Calculated properties

K2Co3S4 (space group Fddd, no. 70) by DFT (r2SCAN) -> calculated direct gap Eg^dir 1.44 eV
EuBi2O4Cl (space group P4/mmm, no. 123), at 600 kelvin by DFT (r2SCAN) -> κ_lat 3.4 W/m-K, isotope-pure lattice thermal conductivity (LTC) 3.4 W/m-K, phonon thermal conductivity for a grain size of 100 nm 3.0 W/m-K, thermal diffusivity α (lattice only) 1.5 mm²/s, volumetric heat capacity at constant volume 2.33 MJ/(m³ K), heat-capacity-weighted anharmonic phonon linewidth as a percentage of frequency 6.1
BaRh2Ge2 (space group I4/mmm, no. 139) by PET-MAD-S 1.6 (machine-learned potential) -> atomic volume 22 Å³/atom
LuMgAlO4 (space group Pnma, no. 62), (101) surface by DFT (r2SCAN) -> surface formation energy 1.7 J m⁻²
Ca3SnSe4 (space group Cmmm, no. 65) by r²SCAN+rVV10 -> energy above the ground-state hull 39 meV atom⁻¹, crystal binding energy relative to isolated atoms 4.45 eV atom⁻¹, volumetric mass density 4.37 g/cc, formation enthalpy with spin-orbit coupling -1.828 eV atom⁻¹
URhIn5 (space group P4/mmm, no. 123) by DFT (r2SCAN) -> plasma energy 3.74 eV, √⟨v_F²⟩ 5.74 ×10⁵ m/s, figure of merit ρ0λ 21.9 ×10⁻¹⁶ Ω m², minimum plasma frequency 3.04 eV, maximum plasma frequency 4.05 eV, ρ0λ along the best axis 19.4 ×10⁻¹⁶ Ω m²
BaMoO4 (space group Cmcm) by PET-OMat-S (machine-learned potential) -> min. optical phonon freq. at Γ (imag. as negative) 11.55 cm^-1
Y3BC3 (space group Cmcm, no. 63) by DFT (r2SCAN) -> PDOS(EF) of yttrium 4d orbitals per eV per atom of Y 0.13, PDOS(EF) of boron 2p orbitals per eV per atom of B 0.007, PDOS(EF) of carbon 2p orbitals per eV per atom of C 0.079
TaMoRe2 (space group Fm-3m) by r²SCAN, for the best-conducting or the mean polarisation (remark: above a zero of ε1 at 0.79 eV that is too damped to count) -> energy of the lowest-lying plasmon mode for the most conducting or the mean polarization 15.84 eV
Ti5Mo3 (space group P4/mmm), (110) surface, 11.2 Å film by DFT (r2SCAN) -> DOS near EF (about ±0.2 eV) 1.329 states/eV per atom
C10H8CdN6S2 (space group Cmce, no. 64), S-site vacancy, Δμ from equilibrium with the host's decomposition products by r²SCAN+rVV10 with HSE06 band edges -> formation energy for EF in the middle of the band gap 1.13 eV
MgMn3Se4 (space group Pmn21, no. 31) by r²SCAN+rVV10 -> highest lattice vibrational frequency 305 cm^-1, highest LO phonon frequency at Γ 305 cm^-1, average phonon wavenumber 161 cm^-1, Debye temperature θD from the average phonon frequency 310 K, maximum phonon gap 31 cm^-1, zero-point energy correction 30.0 meV atom⁻¹